Computed values

HSE06 gives InO6ScSnSr in #146 a calculated band gap of 4.17 eV.
r2SCAN gives CdPb4STe4 in #166 (P = 2 GPa) a lowest optical phonon at the zone centre (negative if imaginary) of 32.86 cm⁻¹.
r2SCAN predicts that CaSc2O4 in Cmcm has a gap slope with pressure of -6.4 meV/GPa, a calculated gap slope with log volume of 1.04 eV, a calculated least direct gap slope with log volume of 0.91 eV and a hydrostatic bulk modulus of 161 GPa.
r2SCAN gives half-Heusler TiIrAs in F-43m (at 600 K) a median free path (heat carriers) of 40 nm, a median speed (heat carriers) of 2.5 km/s and a median lifetime (heat carriers) of 13 ps.
r2SCAN+rVV10 with HSE06 band edges predicts that interstitial Br in K2SeBr6 in P4/mnc has a zero phonon line (hole capture at charge -1) of 2.00 eV, a relaxation energy (hole capture at charge -1) of 0.91 eV, an emission peak if radiative (hole capture at charge -1) of 1.09 eV and an emission width at 300 K (hole capture at charge -1) of 0.51 eV.
r2SCAN+SOC predicts that hohmannite (Fe2O(SO4)2·8H2O) in #2 has a magnetic anisotropy constant of 0.028 MJ/m³ and a magnetic anisotropy energy of 0.029 meV per magnetic atom.
PBEsol predicts that CdK2SiTe4 in #42 (+0.75% biaxial strain parallel to (010)) has a volume of 31.9 Å³ per atom.
r2SCAN gives PdRh2Sr8 in #2 a formation energy of -0.21 eV per atom.